Simulation summary

Task: estimate the r²SCAN+rVV10 with HSE06 band edges result for P63/mmc lutetium(10-11)/Pm-3m Ca3SnO(110) (remark: this method failed a lab check: a barrier's change between two metals on one substrate).
Answer: Schottky barrier Φn 0.43 eV and Schottky barrier Φp -0.19 eV

Q: What does r²SCAN+rVV10 with HSE06 band edges give for P6/mmm TaB2(10-11) on I-42d AgGaS2(101) (remark: this method failed a lab check: a barrier's change between two metals on one substrate)?
A: The Schottky barrier Φn is 0.43 eV and the Schottky barrier Φp is 1.84 eV.

Task: estimate the r²SCAN+rVV10 with HSE06 band edges result for I4/mcm dimolybdenum boride (101)/P3121 tellurium(10-10) (remark: this method failed a lab check: a barrier's change between two metals on one substrate).
Answer: Schottky barrier Φn 0.33 eV and Schottky barrier Φp 0.09 eV

Task: estimate the r²SCAN with HSE06 band edges result for the zirconium digermanide/InGaP2(110) metal-semiconductor junction (remark: this method failed a lab check: a barrier's change between two contacts on one III–V crystal; this method failed a lab check: a barrier's change between two nitrides or other such compounds on Si or Ge).
Answer: Schottky barrier Φn 0.59 eV and Schottky barrier Φp 1.14 eV

Q: What does r²SCAN with HSE06 band edges give for the TiRe/zinc oxide (0001) metal-semiconductor junction (remark: this method failed its lab check)?
A: The Schottky barrier Φn is -0.61 eV and the Schottky barrier Φp is 3.11 eV.

Task: estimate the r²SCAN with HSE06 band edges result for the tin/zinc sulfide (001) metal-semiconductor junction (remark: this method failed a lab check: a barrier's change between two contacts on one III–V crystal; this method failed a lab check: a barrier's change between two nitrides or other such compounds on Si or Ge).
Answer: Schottky barrier Φn 1.35 eV and Schottky barrier Φp 2.01 eV

Task: estimate the r²SCAN+rVV10 with HSE06 band edges result for Pnma dicobalt silicide (100)/Cmc21 potassium trisulfide (010), fit 2 (remark: this method failed a lab check: a barrier's change between two metals on one substrate).
Answer: Schottky barrier Φn 0.679 eV and Schottky barrier Φp 1.69 eV

Task: estimate the r²SCAN+rVV10 with HSE06 band edges result for P6422 tantalum disilicide (10-10)/P3221 silica(01-11), fit 2 (remark: this method failed a lab check: a barrier's change between two metals on one substrate).
Answer: Schottky barrier Φn 3.11 eV and Schottky barrier Φp 4.75 eV

Task: estimate the r²SCAN+rVV10 with HSE06 band edges result for Fm-3m copper(111)/R-3 manganese titanate (0001) (remark: this method failed a lab check: a barrier's change between two metals on one substrate).
Answer: Schottky barrier Φn 1.22 eV and Schottky barrier Φp 2.14 eV

Task: estimate the r²SCAN+rVV10 with HSE06 band edges result for P63/mmc Ru(0001) on F-43m AlAs(110), fit 3 (remark: this method failed a lab check: a barrier's change between two metals on one substrate).
Answer: Schottky barrier Φn 0.464 eV and Schottky barrier Φp 1.52 eV

Q: What does r²SCAN+rVV10 with HSE06 band edges give for copper(001) on an yttrium orthovanadate (100) (zircon structure) substrate?
A: The Schottky barrier Φn is 0.34 eV.

Q: What does r²SCAN with HSE06 band edges give for the LaPt5/aluminum nitride (000-1) metal-semiconductor junction (remark: this method failed its lab check)?
A: The Schottky barrier Φn is 3.52 eV and the Schottky barrier Φp is 2.09 eV.

Q: What does r²SCAN with HSE06 band edges give for the VPt3/4H-SiC(000-1) metal-semiconductor junction (remark: this method failed its lab check)?
A: The Schottky barrier Φn is 1.10 eV and the Schottky barrier Φp is 2.03 eV.

Task: estimate the r²SCAN+rVV10 with HSE06 band edges result for C2/m niobium diarsenide (001)/Pbcn aluminum tantalate (010) (remark: this method failed a lab check: a barrier's change between two metals on one substrate).
Answer: Schottky barrier Φn 0.68 eV and Schottky barrier Φp 4.30 eV

Task: estimate the r²SCAN+rVV10 with HSE06 band edges result for Au(111) on SnO2(100) (rutile structure).
Answer: Schottky barrier Φn -0.33 eV
In the lab, Au on SnO2 shows a Schottky barrier for electrons of 0.98 eV (298 K, photoresponse).

Task: estimate the r²SCAN+rVV10 with HSE06 band edges result for Pm-3m FeNi3(100)/Fm-3m lithium chloride (100) (remark: this method failed a lab check: a barrier's change between two metals on one substrate).
Answer: Schottky barrier Φn 3.49 eV and Schottky barrier Φp 4.40 eV

Task: estimate the r²SCAN+rVV10 with HSE06 band edges result for P63/mmc tantalum disulfide (0001)/R-3 MgPSe3(0001) (remark: this method failed a lab check: a barrier's change between two metals on one substrate).
Answer: Schottky barrier Φn 2.25 eV and Schottky barrier Φp 0.751 eV

Task: estimate the r²SCAN+rVV10 with HSE06 band edges result for I41/amd tin(100)/P-4m2 InGaAs2(100) [zincblende (110)] (remark: this method failed a lab check: a barrier's change between two metals on one substrate).
Answer: Schottky barrier Φn 0.111 eV and Schottky barrier Φp 0.448 eV

Task: estimate the r²SCAN with HSE06 band edges result for the ScNiGa2/germanium(001) metal-semiconductor junction (remark: this method failed its lab check).
Answer: Schottky barrier Φn 0.37 eV and Schottky barrier Φp 0.28 eV

Q: What does r²SCAN+rVV10 with HSE06 band edges give for Im-3m sodium(110)/P21/c hafnium oxide (111) (remark: this method failed a lab check: a barrier's change between two metals on one substrate)?
A: The Schottky barrier Φn is 0.755 eV and the Schottky barrier Φp is 4.91 eV.

Q: What does r²SCAN with HSE06 band edges give for the YPt2/diamond(001) metal-semiconductor junction (remark: this method failed its lab check)?
A: The Schottky barrier Φn is 4.10 eV and the Schottky barrier Φp is 1.19 eV.

Task: estimate the r²SCAN+rVV10 with HSE06 band edges result for Fm-3m Pt(111) on Cm ScAl3N4(010) [wurtzite (11-20)] (remark: this method failed a lab check: a barrier's change between two metals on one substrate).
Answer: Schottky barrier Φn 2.97 eV and Schottky barrier Φp 2.07 eV

Task: estimate the r²SCAN with HSE06 band edges result for the VRh3/gallium nitride (0001) metal-semiconductor junction (remark: this method failed its lab check).
Answer: Schottky barrier Φn 1.51 eV and Schottky barrier Φp 1.64 eV

Task: estimate the r²SCAN with HSE06 band edges result for the zirconium carbide/gallium phosphide (110) metal-semiconductor junction (remark: this method failed a lab check: a barrier's change between two contacts on one III–V crystal; this method failed a lab check: a barrier's change between two nitrides or other such compounds on Si or Ge).
Answer: Schottky barrier Φn 1.23 eV and Schottky barrier Φp 1.00 eV